## Na3PdH5 [P4/mbm]
r2SCAN meta-GGA results
formation energy relative to the convex hull: 18 meV/atom
cohesive energy per atom: 2.40 eV per atom
mass density: 2.74 g/cc

## TlNiRhCl6 [P312]
r2SCAN+U+rVV10 results
formation energy relative to the convex hull: 44 meV/atom
mass density: 4.17 g/cc
formation energy per atom including spin-orbit coupling: -0.937 eV per atom

## F3 H8 Mn1 N2 O4 S1 [P2₁/c]
r2SCAN+U+rVV10 results
formation energy relative to the convex hull: 1 meV/atom
mass density: 2.30 g/cc

## C₁₄H₁₀ClP [P2₁]
r2SCAN+rVV10 results
formation energy relative to the convex hull: 185 meV/atom
cohesive energy per atom: 5.24 eV per atom
mass density: 1.50 g/cc

## Tl3MoF7 [Cm]
r2SCAN+U results
formation energy relative to the convex hull: 13 meV/atom
mass density: 6.86 g/cc
formation energy per atom including spin-orbit coupling: -2.294 eV per atom

## thallium lead thulium chloride TlPbTmCl₆ [P3̄1c]
r2SCAN+rVV10 results
remark: 4f levels left out
formation energy relative to the convex hull: 30 meV/atom
mass density: 4.59 g/cc
formation energy per atom including spin-orbit coupling: -1.887 eV per atom

## Br3 F1 U1 [C2/m]
r2SCAN+rVV10 results
formation energy relative to the convex hull: 32 meV/atom
cohesive energy per atom: 4.45 eV per atom
mass density: 5.64 g/cc
formation energy per atom including spin-orbit coupling: -2.179 eV per atom

## (NH4)2SnF6 [P-3m1]
r2SCAN+rVV10 results
formation energy relative to the convex hull: 0.0 meV/atom
cohesive energy per atom: 3.73 eV per atom
mass density: 3.09 g/cc
formation energy per atom including spin-orbit coupling: -1.545 eV per atom

## thallium neptunium chloride Tl₅Np₂Cl₁₂ [P1]
r2SCAN+U results
formation energy relative to the convex hull: 113 meV/atom
mass density: 4.71 g/cc

## I5 P1 Sr4 [C2/m]
r2SCAN+rVV10 results
formation energy relative to the convex hull: 13 meV/atom
cohesive energy per atom: 3.70 eV per atom
mass density: 4.19 g/cc
formation energy per atom including spin-orbit coupling: -1.827 eV per atom

## rubidium cadmium neptunium oxide Rb₄CdNp₃O₁₂ [Im3̄m]
r2SCAN+U results
formation energy relative to the convex hull: 0.0 meV/atom
mass density: 7.12 g/cc

## potassium magnesium plutonium sulfide K₂MgPuS₄ [P2/m]
r2SCAN meta-GGA results
formation energy relative to the convex hull: 27 meV/atom
cohesive energy per atom: 4.01 eV per atom
mass density: 3.98 g/cc
formation energy per atom including spin-orbit coupling: -1.706 eV per atom

## chromium uranium fluoride CrUF₆ [C2/m]
r2SCAN+U results
formation energy relative to the convex hull: 85 meV/atom
mass density: 4.53 g/cc

## sodium yttrium uranium sulfide Na₃Y₃US₈ [R3̄m]
r2SCAN meta-GGA results
formation energy relative to the convex hull: 18 meV/atom
cohesive energy per atom: 5.04 eV per atom
mass density: 3.76 g/cc
formation energy per atom including spin-orbit coupling: -2.064 eV per atom

## Be1 Br1 I1 [Ima2]
r2SCAN+rVV10 results
formation energy relative to the convex hull: 13 meV/atom
cohesive energy per atom: 3.15 eV per atom
mass density: 3.90 g/cc
formation energy per atom including spin-orbit coupling: -0.868 eV per atom

## barium arsenide BaAs [P6̄m2]
r2SCAN+rVV10 results
formation energy relative to the convex hull: 49 meV/atom
cohesive energy per atom: 3.90 eV per atom
mass density: 4.92 g/cc

## AcH3F6 [R3m]
r2SCAN meta-GGA results
formation energy relative to the convex hull: 68 meV/atom
cohesive energy per atom: 4.37 eV per atom
mass density: 4.11 g/cc
formation energy per atom including spin-orbit coupling: -2.787 eV per atom

## C₂₂H₂₆Br₂CuN₂O₄ [P1̄]
r2SCAN+rVV10 results
formation energy relative to the convex hull: 258 meV/atom
cohesive energy per atom: 4.68 eV per atom
mass density: 1.85 g/cc

## In2 Li2 Se6 Si1 [Cc]
r2SCAN+rVV10 results
formation energy relative to the convex hull: 0.0 meV/atom
cohesive energy per atom: 3.58 eV per atom
mass density: 4.47 g/cc
experiment: density 4.489 g/cm³ (monoclinic, from X-ray cell)

## Sr6CrN5 [P63/mcm]
r2SCAN meta-GGA results
formation energy relative to the convex hull: 92 meV/atom
cohesive energy per atom: 4.00 eV per atom
mass density: 4.32 g/cc

## C₈H₁₂F₆N₄O₆S₂Zn [P1̄]
r2SCAN+rVV10 results
formation energy relative to the convex hull: 325 meV/atom
cohesive energy per atom: 4.29 eV per atom
mass density: 2.01 g/cc

## lanthanum yttrium selenide LaYSe₃ [Pmmn]
r2SCAN+rVV10 results
formation energy relative to the convex hull: 51 meV/atom
cohesive energy per atom: 5.57 eV per atom
mass density: 5.76 g/cc

## Au1 Cs1 P1 S1 Se2 [C2/m]
r2SCAN+rVV10 results
formation energy relative to the convex hull: 0.0 meV/atom
cohesive energy per atom: 3.41 eV per atom
mass density: 5.27 g/cc
formation energy per atom including spin-orbit coupling: -0.630 eV per atom

## Cs2 H2 Se1 Te1 [Pm]
r2SCAN+rVV10 results
formation energy relative to the convex hull: 61 meV/atom
cohesive energy per atom: 2.66 eV per atom
mass density: 3.75 g/cc
formation energy per atom including spin-orbit coupling: -0.751 eV per atom